Simulation summary

Al₇Cu₁₀ in C2/m was studied in r²SCAN, where its 3d-projected local density of states at the Fermi level per eV per copper atom equals 0.066 and its 3p-projected local density of states at the Fermi level per eV per aluminum atom equals 0.26.
CoGa₄Rh₅ in P4/mmm was studied in r²SCAN, where its 3d-projected local density of states at the Fermi level per eV per cobalt atom equals 0.40, its 4d-projected local density of states at the Fermi level per eV per rhodium atom equals 0.26, its 4s-projected local density of states at the Fermi level per eV per gallium atom equals 0.037 and its 4p-projected local density of states at the Fermi level per eV per gallium atom equals 0.085.
GdThTe4 in Imm2 was studied in r2SCAN+rVV10, where its 5d-projected local density of states at the Fermi level per eV per gadolinium atom equals 0.23, its 4f-projected local density of states at the Fermi level per eV per gadolinium atom equals 0.021, its 6d-projected local density of states at the Fermi level per eV per thorium atom equals 0.25, its 5f-projected local density of states at the Fermi level per eV per thorium atom equals 0.092, its 5s-projected local density of states at the Fermi level per eV per tellurium atom equals 0.006 and its 5p-projected local density of states at the Fermi level per eV per tellurium atom equals 0.10.
Within r²SCAN, GdScZn₄ in P6/mmm is found to have a 5d-projected local density of states at the Fermi level per eV per gadolinium atom of 1.19, a 4f-projected local density of states at the Fermi level per eV per gadolinium atom of 0.030, a 3d-projected local density of states at the Fermi level per eV per scandium atom of 0.95 and a 3d-projected local density of states at the Fermi level per eV per zinc atom of 0.011.
Within r2SCAN+rVV10, Ag₅Te₃ in I4/mcm is found to have a 4d-projected local density of states at the Fermi level per eV per silver atom of 0.034, a 5s-projected local density of states at the Fermi level per eV per tellurium atom of 0.003 and a 5p-projected local density of states at the Fermi level per eV per tellurium atom of 0.31.
Within r²SCAN, PtSn₂Sr in Cmcm is found to have a 4d-projected local density of states at the Fermi level per eV per strontium atom of 0.36, a 5d-projected local density of states at the Fermi level per eV per platinum atom of 0.25, a 5s-projected local density of states at the Fermi level per eV per tin atom of 0.049 and a 5p-projected local density of states at the Fermi level per eV per tin atom of 0.38.
Within r²SCAN, InNi₆Y₁₂ in Im3̄ is found to have a 4d-projected local density of states at the Fermi level per eV per yttrium atom of 0.88, a 3d-projected local density of states at the Fermi level per eV per nickel atom of 0.42, a 5s-projected local density of states at the Fermi level per eV per indium atom of 0.013 and a 5p-projected local density of states at the Fermi level per eV per indium atom of 0.51.
Within r²SCAN, AlZn₃ in Pmmm is found to have a 3d-projected local density of states at the Fermi level per eV per zinc atom of 0.011 and a 3p-projected local density of states at the Fermi level per eV per aluminum atom of 0.30.